crystal	symmetry	theory	unit cell volume (16 atoms) [Å³]
MnAuCuAl	F-43m	PBEsol	226.1